First-principles data

Mg4NiZn3 [P4/mmm] by r²SCAN => mean Bader basin volume V_Bader of Mg 6.1 Å3, mean Bader basin volume V_Bader of Ni 24.7 Å3, mean Bader basin volume V_Bader of Zn 27.2 Å3
Hf₄ZnSnC₂ [P6̄m2] by r²SCAN => mean Bader basin volume V_Bader of Hf 13.9 Å3, mean Bader basin volume V_Bader of Zn 23.6 Å3, mean Bader basin volume V_Bader of Sn 27.1 Å3, mean Bader basin volume V_Bader of C 14.0 Å3
CuNi₄InSe₈ [F4̄3m] by r²SCAN => mean Bader basin volume V_Bader of Cu 15.9 Å3, mean Bader basin volume V_Bader of Ni 11.0 Å3, mean Bader basin volume V_Bader of In 20.3 Å3, mean Bader basin volume V_Bader of Se 24.8 Å3
Cs2(O2)F6 [P1] by r²SCAN => mean Bader basin volume V_Bader of Cs 36.0 Å3, mean Bader basin volume V_Bader of O 10.3 Å3, mean Bader basin volume V_Bader of F 16.1 Å3
Hf₃Mn₂Si₄ [C2/m] by r²SCAN => mean Bader basin volume V_Bader of Hf 14.1 Å3, mean Bader basin volume V_Bader of Mn 12.8 Å3, mean Bader basin volume V_Bader of Si 18.3 Å3
MnNi₅ [Amm2] by r²SCAN => mean Bader basin volume V_Bader of Mn 10.2 Å3, mean Bader basin volume V_Bader of Ni 11.2 Å3
Sr2CuTaO6 [C2/m] by r²SCAN => mean Bader basin volume V_Bader of Sr 16.0 Å3, mean Bader basin volume V_Bader of Cu 8.6 Å3, mean Bader basin volume V_Bader of Ta 8.9 Å3, mean Bader basin volume V_Bader of O 13.0 Å3
SmZn₂Al₂ [I4/mmm] by r²SCAN => mean Bader basin volume V_Bader of Sm 19.8 Å3, mean Bader basin volume V_Bader of Zn 22.7 Å3, mean Bader basin volume V_Bader of Al 13.8 Å3
TaNi₉Si₂ [P4/mmm] by r²SCAN => mean Bader basin volume V_Bader of Ta 12.0 Å3, mean Bader basin volume V_Bader of Ni 10.8 Å3, mean Bader basin volume V_Bader of Si 11.2 Å3
HfZrCu₂Ga₂ [P6̄m2] by r²SCAN => mean Bader basin volume V_Bader of Hf 15.1 Å3, mean Bader basin volume V_Bader of Zr 14.2 Å3, mean Bader basin volume V_Bader of Cu 16.1 Å3, mean Bader basin volume V_Bader of Ga 18.0 Å3
Pd5Sb2Te2 [C2/m] by r²SCAN => mean Bader basin volume V_Bader of Pd 19.1 Å3, mean Bader basin volume V_Bader of Sb 21.7 Å3, mean Bader basin volume V_Bader of Te 27.6 Å3
La₅CdSi₂ [I4/mcm] by r²SCAN => mean Bader basin volume V_Bader of La 28.6 Å3, mean Bader basin volume V_Bader of Cd 41.5 Å3, mean Bader basin volume V_Bader of Si 29.7 Å3
Ta₆NbMo₅ [Cmmm] by r²SCAN => mean Bader basin volume V_Bader of Ta 16.0 Å3, mean Bader basin volume V_Bader of Nb 16.1 Å3, mean Bader basin volume V_Bader of Mo 18.0 Å3
TiBe [Pm3̄m] by r²SCAN => mean Bader basin volume V_Bader of Ti 11.8 Å3, mean Bader basin volume V_Bader of Be 13.3 Å3
SrCrIn₅ [P4/mmm] by r²SCAN => mean Bader basin volume V_Bader of Sr 18.9 Å3, mean Bader basin volume V_Bader of Cr 16.3 Å3, mean Bader basin volume V_Bader of In 29.2 Å3
NiAu2Ga2 [P21/m] by r²SCAN => mean Bader basin volume V_Bader of Ni 11.8 Å3, mean Bader basin volume V_Bader of Au 20.7 Å3, mean Bader basin volume V_Bader of Ga 13.3 Å3